DFT results

Q: What does r²SCAN+rVV10 give for Zn2SiTe4 (P-42m)?
A: The per-atom electron population of the occupied Zn(3d) states is 10, the band center ε_3d − E_VBM of occupied Zn states is -7.22 eV, the per-atom electron population of the occupied Si(3p) states is 2.5, the per-atom electron population of the occupied Te(5s) states is 1.9, the band center ε_5s − E_VBM of occupied Te states is -11.07 eV and the per-atom electron population of the occupied Te(5p) states is 4.6.

Task: estimate the r²SCAN-L result for SnMgPb3S5 (R3m).
Answer: computed minimum direct energy gap 0.642 eV

Q: What does r²SCAN give for Y3Zn2Al4 (C2/m)?
A: The wavelength of the reflectance dip is 530 nm and the R_min at the reflectivity dip is 42 %.

Task: estimate the LDA result for Al2SiSe (I-42d).
Answer: lowest ω_opt(Γ) (< 0 if imaginary) 88.95 cm⁻¹

Task: estimate the r²SCAN+rVV10 result for Cd3ZnBr8 (R-3m).
Answer: hole effective mass mh* in the (001) plane 2.4 mₑ and hole mass parallel to the c-axis 1.4 mₑ

Task: estimate the r²SCAN result for a neutral V_Cu center in CuAg2PS4 (I-4) (Cu-rich).
Answer: defect formation enthalpy ΔHf 0.62 eV

Q: What does r²SCAN+rVV10 give for CoFeWSi (F-43m)?
A: The net magnetization is 0.70 Bohr magnetons per atom.

Q: What does r²SCAN+rVV10 give for AcCdKCl6 (P-31c)?
A: The distance between the nearest cadmium and chlorine atoms is 2.64 Å, the distance between the nearest actinium and chlorine atoms is 2.89 Å and the distance between the nearest potassium and chlorine atoms is 3.09 Å.

Task: estimate the HSE06+D3(BJ) result for P2S3 (Pmn21) (remark: without LO-TO splitting).
Answer: highest Γ-point phonon frequency 533 cm⁻¹

Q: What does r²SCAN+rVV10 give for In2Bi2Se5 (P-3m1)?
A: The per-atom electron population of the occupied Se(4p) states is 4.5 and the occupied Se 4p band center relative to the Fermi level is -3.53 eV.

Task: estimate the r²SCAN result for a neutral V_Ni center in OsNi3Pm2Ge4 (P-4m2) (site 2g at 0 0.5 0.62, Ni-rich).
Answer: unrelaxed defect formation energy 1.37 eV and change in total magnetization ΔM (4f moments not counted) 0.0 Bohr magnetons

Task: estimate the r²SCAN result for Ru2As3P (Pm).
Answer: electron Fröhlich coupling constant 0.342, polaron binding energy for electrons 13 meV, electron polaron effective mass 0.80 mₑ, valence-band Fröhlich constant 0.209, Eb (hole polaron) 7.8 meV and hole effective mass including the polaron correction 0.29 mₑ